[DFT (r2SCAN)] Sc2CuGe2 in P4/mbm: imaginary part of the interband dielectric function at 0.5 eV = 24, imaginary part of the interband dielectric function at 0.75 eV = 34, imaginary part of the interband dielectric function at 1 eV = 24, imaginary part of the interband dielectric function at 1.25 eV = 21, imaginary part of the interband dielectric function at 1.5 eV = 19, imaginary part of the interband dielectric function at 2 eV = 16
[DFT (r2SCAN)] YNiGa6 in P4/mmm: imaginary part of the interband dielectric function at 3 eV = 19, imaginary part of the interband dielectric function at 5 eV = 8.4
[DFT (r2SCAN)] Y4Pd12In in Im-3m: imaginary part of the interband dielectric function at 3 eV = 15, imaginary part of the interband dielectric function at 5 eV = 6.1
[r²SCAN+rVV10] BaIn2Bi in Cmcm: imaginary part of the interband dielectric function at 3 eV = 12, imaginary part of the interband dielectric function at 5 eV = 5.2
[DFT (r2SCAN)] TiRh3Zn2 in Cmmm: imaginary part of the interband dielectric function at 3 eV = 26, imaginary part of the interband dielectric function at 5 eV = 8.6
[DFT (r2SCAN)] La4Ga2Sn5 in P2/m: imaginary part of the interband dielectric function at 3 eV = 15, imaginary part of the interband dielectric function at 5 eV = 8.0
[DFT (r2SCAN)] LaNi2Cu in R-3m: imaginary part of the interband dielectric function at 0.5 eV = 33, imaginary part of the interband dielectric function at 0.75 eV = 39, imaginary part of the interband dielectric function at 1 eV = 21, imaginary part of the interband dielectric function at 1.25 eV = 28, imaginary part of the interband dielectric function at 1.5 eV = 22, imaginary part of the interband dielectric function at 2 eV = 17
[DFT (r2SCAN)] Ca2Ga3Ge in Pmm2: imaginary part of the interband dielectric function at 3 eV = 12, imaginary part of the interband dielectric function at 5 eV = 7.4
[DFT (r2SCAN)] Sc3PtN in Pnma: imaginary part of the interband dielectric function at 0.5 eV = 52, imaginary part of the interband dielectric function at 0.75 eV = 22, imaginary part of the interband dielectric function at 1 eV = 23, imaginary part of the interband dielectric function at 1.25 eV = 18, imaginary part of the interband dielectric function at 1.5 eV = 12, imaginary part of the interband dielectric function at 2 eV = 8.3
[DFT (r2SCAN)] Sc2MgCu2 in P4/mbm: imaginary part of the interband dielectric function at 3 eV = 7.5, imaginary part of the interband dielectric function at 5 eV = 6.5
[DFT (r2SCAN)] Mg4Pt2InAl in P-6m2: imaginary part of the interband dielectric function at 3 eV = 8.7, imaginary part of the interband dielectric function at 5 eV = 6.0
[DFT (r2SCAN)] NiPdPtGa in F-43m: imaginary part of the interband dielectric function at 3 eV = 13, imaginary part of the interband dielectric function at 5 eV = 6.3